DFT results

[PET-OMAD-S (machine-learned potential)] cubic Pb4SeS3 (Pm-3m, #221): unit-cell volume = 211.4 Å³, number of formula units Z = 1
[mBEEF] orthorhombic CuPtAl2 (Pmmm, #47): unit-cell volume = 53.82 Å³, number of formula units Z = 1
[r²SCAN] monoclinic Zn2ScPd2 (C2/m, #12): unit-cell volume (Z = 2) = 158.4 Å³
[r²SCAN] cubic Th4SbTe3 (Im-3m, #229): unit-cell volume (Z = 2) = 460.5 Å³
[LDA] hexagonal mercuric selenide (P63/mmc, #194): unit-cell volume (Z = 2) = 107.4 Å³
[r2SCAN+rVV10] hexagonal NaSiO(OH)3 (P63, #173): unit-cell volume = 171.2 Å³, number of atoms in the cell = 18
[r2SCAN+U] tetragonal LiFeF4 (P-421m, #113): unit-cell volume = 132.5 Å³, number of atoms in the cell = 12
[r²SCAN] orthorhombic MoRuRhIr (Pmmm, #47): unit-cell volume = 56.52 Å³, number of formula units Z = 1
[PBEsol] tetragonal RhPt (P4/mmm, #123): unit-cell volume (Z = 1) = 28.51 Å³
[MACE-MPA-0+D3(BJ) (machine-learned potential)] tetragonal Zr3TiO8 (I-42m, #121): unit-cell volume (24 atoms) = 271.9 Å³
[PET-OMat-S (machine-learned potential)] tetragonal Zr4GeSi (I422, #97): unit-cell volume = 237.7 Å³, number of atoms in the cell = 12
[SevenNet-l3i5 (machine-learned potential)] tetragonal Ag2CuGeS4 (I-4, #82): unit-cell volume = 343.6 Å³, number of atoms in the cell = 16
[PBEsol] hexagonal Laves phase zirconium dialuminide: unit-cell volume (12 atoms) = 207.9 Å³
[r²SCAN] rhombohedral CdZnSeTe (R3m, #160): unit-cell volume (hexagonal axes) = 344.4 Å³, number of atoms in the cell = 12
[SevenNet-0 (machine-learned potential)] tetragonal BaPt2Cu2 (I4/mmm, #139): unit-cell volume = 204.2 Å³, number of formula units Z = 2
[r²SCAN] hexagonal RuZn5 (P-62m, #189): unit-cell volume (Z = 1) = 82.08 Å³, volume per atom = 13.68 Å³
[rVV10] monoclinic Te2BiAsCl2 (Cm, #8): unit-cell volume = 737.8 Å³, number of atoms in the cell = 24
[r2SCAN+rVV10] Ba2CaMoO6 (Fm-3m): unit-cell volume = 584.4 Å³, number of formula units Z = 4
[RPBE] cubic In4Sb3As (P-43m, #215): unit-cell volume (8 atoms) = 289.7 Å³
[r²SCAN] monoclinic Ba2LaBiO6 (P21/c, #14): unit-cell volume = 341.0 Å³, number of formula units Z = 2, volume per atom = 17.05 Å³
[SOGGA11] MgNi (P4/mmm): unit-cell volume = 30.34 Å³, number of atoms in the cell = 2
[r2SCAN+U] CoP2O6 (C2): unit-cell volume = 235.3 Å³, number of formula units Z = 2
[WC] cubic niobium monoxide (Pm-3m, #221): unit-cell volume = 73.80 Å³, number of atoms in the cell = 6
[PBEsol] elpasolite Cs2KScCl6: unit-cell volume (Z = 4) = 1266 Å³
[PET-OMAD-S (machine-learned potential)] trigonal InGaSb2 (P3m1, #156): unit-cell volume = 126.1 Å³, number of formula units Z = 1
[PBE] stishovite (silicon dioxide) (P42/mnm, #136): unit-cell volume = 48.66 Å³, number of atoms in the cell = 6
[r²SCAN] tetragonal RuCo8 (I4/mmm, #139): unit-cell volume (Z = 2) = 203.8 Å³, volume per atom = 11.32 Å³
[SCAN] SrAg2Se2 (P-3m1): unit-cell volume = 123.0 Å³, number of formula units Z = 1
[rVV10] orthorhombic Cu2SnGeO6 (Pmm2, #25) (remark: not the ground state; doubtful: two programs disagree under rVV10): unit-cell volume = 125.9 Å³, number of atoms in the cell = 10
[SevenNet-l3i5 (machine-learned potential)] monoclinic Ga2AlInO6 (Cm, #8): unit-cell volume (20 atoms) = 231.5 Å³
[r²SCAN] monoclinic Cd8TeSe4S3 (Cm, #8): unit-cell volume (32 atoms) = 905.5 Å³, volume per atom = 28.30 Å³
[rVV10] rhombohedral SnTeHBr (R3m, #160): unit-cell volume (hexagonal axes, 12 atoms) = 293.3 Å³